DFT results

gadolinium orthovanadate (GdVO4) (space group No. 141), -2.4% uniaxial strain along [001], other dimensions held / DFT (PBEsol) / mean distance to the nearest neighbour: 1.806 Å / shortest distance from Gd to its first shell of neighbours: 2.318 Å / longest distance from Gd to its first shell of neighbours: 2.400 Å
rock-salt SrO (space group Fm-3m), +2.4% biaxial strain in the (110) plane, other dimensions held / r2SCAN meta-GGA / mean distance to the nearest neighbour: 2.616 Å / shortest distance from O to its first shell of neighbours: 2.616 Å / longest distance from O to its first shell of neighbours: 2.647 Å
PdNiSn4 (010) surface (space group No. 14), 3.5 Å film / r2SCAN meta-GGA / mean distance to the nearest neighbour: 2.519 Å / distance between the film's outermost nuclei: 1.769 Å / shortest distance between two atoms: 2.447 Å
Hg2Te2Se3S (space group Cm), +1.5% biaxial strain in the (001) plane, other dimensions held / r2SCAN+D3(BJ) / mean distance to the nearest neighbour: 2.558 Å / shortest distance from Se to its first shell of neighbours: 2.516 Å / longest distance from Se to its first shell of neighbours: 2.827 Å
Nb2Pt (101) surface (space group No. 140), 10.0 Å film / r2SCAN meta-GGA / mean distance to the nearest neighbour: 2.645 Å / distance between the film's outermost nuclei: 8.430 Å / shortest distance between two atoms: 2.586 Å
FrLaO2 (space group No. 194), on the lattice of FrYO2 / r2SCAN meta-GGA / mean distance to the nearest neighbour: 2.565 Å / mean distance from the La site to its 6 nearest neighbours: 2.402 Å
layered perovskite Sr2MoO4 (space group No. 139), +2.4% shear strain between [110] and [001] / r2SCAN meta-GGA / mean distance to the nearest neighbour: 2.135 Å / shortest distance from O to its first shell of neighbours: 1.949 Å / longest distance from O to its first shell of neighbours: 2.114 Å
Rh3Zn2Sb (11-20) surface (space group No. 164), 6.5 Å film / r2SCAN meta-GGA / mean distance to the nearest neighbour: 2.569 Å / distance between the film's outermost nuclei: 4.627 Å / shortest distance between two atoms: 2.527 Å